Simulation summary

| formula | space group | theory | result |
|---|---|---|---|
| monoclinic Sr3WN4 | C2/c | r2SCAN | energy above hull 0.0 meV/atom; cohesive energy 5.25 eV/atom; density 5.51 g/cm³; formation energy with spin-orbit coupling -1.177 eV/atom |
| cubic SrRhF6 | Fm-3m | r2SCAN | energy above hull 53 meV/atom; cohesive energy 4.23 eV/atom; density 3.15 g/cm³ |
| Cs2BaNp2O7 | I4/mmm | r2SCAN+U | energy above hull 8 meV/atom; density 7.18 g/cm³ |
| orthorhombic Y4CN | Imma | r2SCAN | energy above hull 40 meV/atom; cohesive energy 5.64 eV/atom; density 4.83 g/cm³ |